First-principles data

MS1 run on Cr3Te4 [R-3] finished: calculated E_gap = 0.00 eV
r²SCAN run on Hf2TaRu5B2 [P4/mbm] finished: calculated E_gap = 0.00 eV
HSE run on Zr2NbSiC4 [P3m1], on the lattice of NbTi2SiC4 finished: calculated E_gap = 0.00 eV
GW (G₀W₀@HSE06) run on TeSeO6 [R-3] finished: calculated E_gap = 3.27 eV